We ran optB88-vdW on ordered Cd0.6Zn0.4Se0.2S0.6Te0.2 (Cm, #8) and found that its unit cell volume (20 atoms) is 521.9 Å³ and its volume per atom is 26.09 Å³.

When carbon dioxide (Fd-3m, #227) is calculated with GGA-PBEsol, the cell volume is 251.9 Å³, the number of formula units Z is 8 and the volume per atom is 10.50 Å³.

We ran PET-OMAD-S (machine-learned potential) on Ag2HgGeS4 (I-4, #82) and found that its unit-cell volume is 359.3 Å³ and its number of formula units Z is 2.

We ran BEEF-vdW on VCrFe4 (F-43m, #216) (remark: doubtful) and found that its unit cell volume is 290.9 Å³ and its number of atoms in the cell is 24.

We ran LDA on TiSnS4 (P-3m1) and found that its unit cell volume is 117.8 Å³, its number of formula units Z is 1 and its volume per atom is 19.63 Å³.

We ran vdW-DF3-opt2 on BaPd(IO3)4 (P1, #1) and found that its volume of the conventional unit cell is 287.5 Å³ and its number of formula units Z is 1.

We ran GGA-PBEsol on RhCoAl2 (Fm-3m, #225) and found that its conventional cell volume is 196.1 Å³ and its number of atoms in the cell is 16.

We ran r²SCAN+rVV10 on Cs2GeCl4 (Cmcm, #63) and found that its unit cell volume is 948.6 Å³ and its number of atoms in the cell is 28.

We ran r²SCAN on magnesium chromate (Cmcm, #63) and found that its unit-cell volume (24 atoms) is 289.5 Å³.

When Sc6O6SeS2 (P-31m, #162) is calculated with MACE-MPA-0 (machine-learned potential), the unit cell volume (Z = 1) is 211.3 Å³.

We ran HSE06+D3 on NaClO3 (P213) and found that its volume of the conventional unit cell is 274.6 Å³ and its number of atoms in the cell is 20.

When HfZrPtS6 (Cm, #8) is calculated with rVV10, the conventional cell volume is 391.1 Å³ and the number of formula units Z is 2.

When Fe12O13 (P1, #1) is calculated with r²SCAN+U+rVV10, the unit cell volume is 259.2 Å³ and the number of atoms in the cell is 25.

When Ni8Al2P (Immm, #71) is calculated with PET-OMat-S (machine-learned potential), the unit cell volume is 252.5 Å³ and the number of formula units Z is 2.

When ordered MgSi0.5Ge0.5PAs (C2, #5) is calculated with r²SCAN, the unit cell volume (16 atoms) is 362.1 Å³.

When YPt5 (P6_3mc, #186) is calculated with r²SCAN, the unit-cell volume (Z = 2) is 210.6 Å³.

When Cr3AlC2 (P6_3/mmc, #194) is calculated with r²SCAN, the unit cell volume is 130.6 Å³ and the number of atoms in the cell is 12.

We ran r²SCAN on Cu4LiI5 (R-3m, #166) and found that its unit-cell volume (hexagonal axes) is 720.3 Å³ and its number of formula units Z is 3.

We ran r²SCAN+rVV10 on TiO(SeO4) (C2/c, #15) and found that its conventional cell volume is 719.0 Å³ and its number of formula units Z is 8.

We ran HSE06 on FePd7 (Fm-3m) and found that its volume of the unit cell (32 atoms) is 471.2 Å³.

We ran r²SCAN+rVV10 on Cs2NiO2 (I4/mmm) and found that its volume of the conventional unit cell is 254.4 Å³, its number of formula units Z is 2 and its volume per atom is 25.44 Å³.

When ZrScSb (P4/nmm) is calculated with HSE06, the volume of the unit cell (6 atoms) is 132.9 Å³ and the volume per atom is 22.15 Å³.

When Ni12AlGe3 (P4/mmm, #123) is calculated with r²SCAN, the volume of the conventional unit cell (Z = 1) is 176.2 Å³.

When CsMgVO4 (F-43m, #216) is calculated with r²SCAN, the volume of the unit cell is 593.3 Å³ and the number of formula units Z is 4.